Formula; Space group; Theory; Remark; Result
OsFeU2; P2_13, cubic; r²SCAN; -; "cell volume 276.6 Å³; number of atoms in the cell 16"
Mg2CuO3; C2/m, monoclinic; r²SCAN; -; "cell volume 112.7 Å³; number of formula units Z 2"
Sr2HfGeO6; I4/m; HSE; -; "cell volume 245.4 Å³; number of atoms in the cell 20; volume per atom 12.27 Å³"
Rb2CO3; P21/c; optB88-vdW; -; "cell volume 422.2 Å³; number of atoms in the cell 24"
InPdLi2; F-43m, cubic; PW91; -; "cell volume 266.5 Å³; number of atoms in the cell 16; volume per atom 16.66 Å³"
Pt3SSe5; P3m1, trigonal; HSE06+D3(BJ); doubtful: it relaxed to a cell whose proportions differ from the given one's by over 8%; cell volume (9 atoms) 168.4 Å³
Sr2CoCuP2; P-6m2; HSE; -; cell volume (6 atoms) 120.6 Å³
Na3CoC2O6Cl; Fd-3, cubic; r2SCAN+U; -; "cell volume (208 atoms) 2733 Å³; volume per atom 13.14 Å³"
Nb5Hf; C2/m; r²SCAN; -; "cell volume (12 atoms) 224.0 Å³; volume per atom 18.67 Å³"
OsTc2; P6_3/mmc, hexagonal; r²SCAN; -; "cell volume 84.72 Å³; number of atoms in the cell 6"
C16H4F6As2S2; P-1, triclinic; HSE06+D3; -; "cell volume 391.2 Å³; number of atoms in the cell 30; volume per atom 13.04 Å³"
ScW; P4/nmm; LDA; -; "cell volume 74.16 Å³; number of formula units Z 2; volume per atom 18.54 Å³"